Simulation summary

When Y3NiAl3Ge2 (#189) is calculated with r²SCAN, the volume of the conventional unit cell is 173.4 Å³, the number of formula units Z is 1 and the volume per atom is 19.27 Å³.
We ran r²SCAN on GaInN2 (#31) and found that its volume of the conventional unit cell is 107.2 Å³, its number of formula units Z is 2 and its volume per atom is 13.40 Å³.
We ran r2SCAN+rVV10 on Sn2PtS3Se3 (#8) and found that its volume of the conventional unit cell is 417.7 Å³ and its number of formula units Z is 2.
When Rb2PdH6 (#225) is calculated with GGA-PBEsol, the volume of the conventional unit cell (Z = 4) is 601.4 Å³.
When ZrNi2Zn3 (#191) is calculated with SOGGA, the volume of the conventional unit cell is 82.31 Å³ and the number of atoms in the cell is 6.
When LiAgScAlSe4 (#82) is calculated with r²SCAN, the volume of the conventional unit cell (16 atoms) is 406.9 Å³.
When Mg8ZnCdO10 (#12) is calculated with GGA-PBEsol, the volume of the conventional unit cell is 392.1 Å³, the number of formula units Z is 2 and the volume per atom is 9.802 Å³.
When Ca3MnN3 (P63/m) is calculated with r²SCAN, the volume of the conventional unit cell is 222.3 Å³, the number of formula units Z is 2 and the volume per atom is 15.88 Å³.
We ran r2SCAN+rVV10 on TlPF6 (#148) and found that its volume of the conventional unit cell (hexagonal axes) is 329.0 Å³, its number of formula units Z is 3 and its volume per atom is 13.71 Å³.
When LiCuMnF6 (#102) is calculated with PBE+U, the volume of the conventional unit cell (Z = 2) is 204.8 Å³.
We ran PET-MAD-S 1.6 (machine-learned potential) on Ga2Al3N5 (#139) and found that its volume of the conventional unit cell is 174.1 Å³ and its number of formula units Z is 2.
When Sc2Pt5Al (#55) is calculated with r²SCAN, the volume of the conventional unit cell is 253.0 Å³ and the number of formula units Z is 2.
When Hg2SnPbP4 (#82) is calculated with PET-OMat-S (machine-learned potential), the volume of the conventional unit cell is 435.2 Å³, the number of atoms in the cell is 16 and the volume per atom is 27.20 Å³.
We ran r²SCAN on Y6SnP2Se3 (C2/m) and found that its volume of the conventional unit cell (24 atoms) is 594.2 Å³.
When perovskite-type YRh3B (#221) is calculated with GGA-PBEsol, the volume of the conventional unit cell (5 atoms) is 71.46 Å³.
When TiBi2AlO6 (#148) is calculated with PET-OMat-S (machine-learned potential), the volume of the conventional unit cell (hexagonal axes, Z = 3) is 357.2 Å³ and the volume per atom is 11.91 Å³.
We ran GGA-PBEsol on Cs4Au2AsP (Amm2) and found that its volume of the conventional unit cell is 550.8 Å³ and its number of formula units Z is 2.
We ran r²SCAN on LiP3H2 (Cc) and found that its volume of the conventional unit cell (Z = 4) is 399.4 Å³.
When Pb2SSe (#38) is calculated with rev-vdW-DF2, the volume of the conventional unit cell is 218.8 Å³, the number of atoms in the cell is 8 and the volume per atom is 27.35 Å³.
We ran WC on Sc2InAlN4 (#156) and found that its volume of the conventional unit cell is 109.1 Å³ and its number of formula units Z is 1.
We ran GGA-PBEsol on Zr3N4 (#166) and found that its volume of the conventional unit cell (hexagonal axes, Z = 3) is 286.2 Å³ and its volume per atom is 13.63 Å³.
We ran PET-OMAD-S (machine-learned potential) on rock salt GaAs and found that its volume of the conventional unit cell is 149.4 Å³ and its number of formula units Z is 4.
When Ba2Ca2InGa3Al4 (#107) is calculated with PET-OMat-S (machine-learned potential), the volume of the conventional unit cell is 650.3 Å³ and the number of atoms in the cell is 24.
We ran rev-vdW-DF2 on LiHSe (Amm2) and found that its volume of the conventional unit cell (Z = 2) is 107.6 Å³ and its volume per atom is 17.93 Å³.